Simulation summary

N₃NbTa₂ [P6̄]
functional: PBEsol
cell volume V (6 atoms): 67.50 Å³